Calculated properties

Within r²SCAN, CoAg5 (Cmmm) (remark: not the ground state) is found to have a volume of the unit cell of 198.1 Å³ and a number of atoms in the cell of 12.
Within rev-vdW-DF2, B2NSb (P-6m2) is found to have a volume of the unit cell (Z = 1) of 62.89 Å³ and a volume per atom of 15.72 Å³.
face-centered cubic Rh was studied in SevenNet-l3i5 (machine-learned potential), where its unit cell volume equals 56.96 Å³ and its number of atoms in the cell equals 4.
Within PBE+D3, AlN (F-43m) is found to have a unit cell volume of 84.36 Å³ and a number of formula units Z of 4.
Cs4P2Se9 (C2/c) was studied in r2SCAN+rVV10, where its unit cell volume (60 atoms) equals 2077 Å³.
IrAgZnGa (F-43m) was studied in PBEsol, where its volume of the unit cell equals 231.3 Å³, its number of formula units Z equals 4 and its volume per atom equals 14.46 Å³.
NiTa7 (P4/mmm) was studied in PET-OMat-S (machine-learned potential), where its unit cell volume equals 139.1 Å³ and its number of formula units Z equals 1.
Nb7O17 (C2/c) was studied in r²SCAN, where its volume of the unit cell (96 atoms) equals 1158 Å³.
Ir3Rh5 (P4/mmm) was studied in r²SCAN, where its unit cell volume equals 111.2 Å³ and its number of formula units Z equals 1.
BiGa3O6 (C2/m) was studied in r2SCAN+rVV10, where its volume of the conventional unit cell equals 1535 Å³ and its number of atoms in the cell equals 120.
Within PBE, Ba3ZnP2S (P4/mmm) is found to have a volume of the unit cell of 236.8 Å³ and a number of atoms in the cell of 7.
LiSrBO3 (P2_1/c) was studied in HSE06, where its unit-cell volume (Z = 4) equals 283.7 Å³.